Simulation summary

## Zr₂OS₃ in No. 12
r2SCAN results
mean Bader atomic volume of zirconium: 11.8 Å^3
mean Bader atomic volume of oxygen: 12.8 Å^3
mean Bader atomic volume of sulfur: 25.7 Å^3

## Sc₅Ga₂Si in No. 69, neutral antisite Sc on the Ga sublattice (Sc_{Ga}), 32-atom cell
HSE06 results
DOS within ~0.4 eV of EF: 0.685 states/eV per atom